Ni3Cu2Pt [C2/m]; EAM (force field); unit cell volume (12 atoms) 136.7 Å³; volume per atom 11.39 Å³
Nb2S5 [I4/mmm]; PBE; unit cell volume (14 atoms) 483.7 Å³; volume per atom 34.55 Å³
K2CaCl4 [I4/mmm]; r²SCAN; unit cell volume 448.0 Å³; number of atoms in the cell 14; volume per atom 32.00 Å³
CaMgZn [P21/c]; r²SCAN; unit cell volume 298.0 Å³; number of formula units Z 4
VNbTiRu3 [P4mm]; r²SCAN; unit cell volume (6 atoms) 87.36 Å³
Cu2CdWO4 [I4mm]; BLYP; unit cell volume (Z = 2) 277.7 Å³
Pb7HgTi12O32 [Cm]; HSE06+D3; unit cell volume 1369 Å³; number of atoms in the cell 104
Zr3Ti3Sn2P [P-62m]; PBEsol; unit cell volume 169.3 Å³; number of formula units Z 1
LaRh2Si2N [I4/mmm]; r²SCAN; unit cell volume (Z = 2) 190.4 Å³
LuAlCl6 [C2]; r2SCAN+D3(BJ); unit cell volume (16 atoms) 405.3 Å³
α-PbF2 [Pnma]; SevenNet-0 (machine-learned potential); unit cell volume (12 atoms) 201.3 Å³
Hf3Ti3Si4 [Amm2]; r²SCAN; unit cell volume 330.5 Å³; number of formula units Z 2
Hf2Ti2C3N [R-3m]; PBE; unit cell volume (hexagonal axes) 269.3 Å³; number of atoms in the cell 24; volume per atom 11.22 Å³
SrCO3 [R3m]; MACE-MPA-0 (machine-learned potential); unit cell volume (hexagonal axes, Z = 3) 205.0 Å³; volume per atom 13.67 Å³
ZrW2N4 [Pbcn]; r²SCAN; unit cell volume (Z = 4) 318.1 Å³; volume per atom 11.36 Å³
dhcp lanthanum [P63/mmc]; r2SCAN0; unit cell volume 158.0 Å³; number of atoms in the cell 4
ordered W0.5Mo0.5Te2 [P-3m1]; rev-vdW-DF2; unit cell volume 304.9 Å³; number of atoms in the cell 12
LiFeNbO4 [Imma]; PET-OMat-S (machine-learned potential); unit cell volume (28 atoms) 337.4 Å³
BeMnTe2 [I-42d]; r²SCAN (remark: not the ground state); unit cell volume (16 atoms) 432.6 Å³
Ti2NbCo4Al5 [Pm]; SevenNet-0 (machine-learned potential); unit cell volume (Z = 1) 165.0 Å³
Sr2IrRuFe2Pb4 [C222]; HSE06 (remark: doubtful); unit cell volume (Z = 2) 485.2 Å³; volume per atom 24.26 Å³
CeBi2O4Br [P4/mmm]; r2SCAN+U; unit cell volume (8 atoms) 145.6 Å³
Na3AlF6 [P21/c]; r2SCAN0; unit cell volume 226.0 Å³; number of atoms in the cell 20; volume per atom 11.30 Å³
LiAgIn2SeS3 [P1]; PBEsol; unit cell volume 191.3 Å³; number of formula units Z 1; volume per atom 23.91 Å³